Calculated properties

- KCeCl5 (#15): r2SCAN+rVV10 E_form -2.3 eV/atom
- olivine-type NaHoGeO4: r²SCAN per-axis rms displacement of Na atoms from equilibrium at 298 K 0.109 Å, per-axis rms displacement of Ho atoms from equilibrium at 298 K 0.068 Å, per-axis rms displacement of Ge atoms from equilibrium at 298 K 0.069 Å, per-axis rms displacement of O atoms from equilibrium at 298 K 0.088 Å
- La4RhZn3 (#25): PET-MAD-S 1.6 (machine-learned potential) (remark: doubtful: it relaxed to a cell whose proportions differ from the given one's by over 8%) softest optical mode frequency at q = 0 (negative if unstable) 19.83 cm-1
- CsGdSe2 (#166): r2SCAN+rVV10 shifted to the HSE06 gap static refractive index n(0) 2.30, ε_∞ 5.28, n(589 nm) 2.45, birefringence in the long-wavelength limit 0.082, Δn at 589 nm 0.123, energy at which direct absorption first reaches 1 per micrometre 3.12 eV
- Sr4Sn4O11 (#1): r²SCAN (remark: signs depend on the cell's orientation) Pockels tensor component r12 (electronic part) 5.26 pm/V, Pockels tensor component r21 (electronic part) -8.45 pm/V, Pockels tensor component r22 (electronic part) -4.37 pm/V, Pockels tensor component r11 (electronic part) 1.40 pm/V, Pockels tensor component r62 (electronic part) -8.53 pm/V, Pockels tensor component r61 (electronic part) 5.28 pm/V
- KBC4O8 (Cmcm): r2SCAN shifted to the HSE06 gap refractive index at 589 nm for light polarized along a 1.47, index of refraction along b at a wavelength of 589 nm 1.72, refractive index at 589 nm for light polarized along c 1.45
- tetragonal BaTiO3(100) with a tetragonal Cu2S(101) overlayer: r2SCAN+rVV10 with HSE06 band edges VBO (Cu2S − BaTiO3) 0.566 eV, CBO (Cu2S − BaTiO3) -1.40 eV
- TlPuV2O8 (#12): r²SCAN formation energy relative to the convex hull 43 meV atom⁻¹, crystal binding energy relative to isolated atoms 5.59 eV/atom, D_calc 5.21 g/cm3, SOC-corrected formation energy -2.478 eV/atom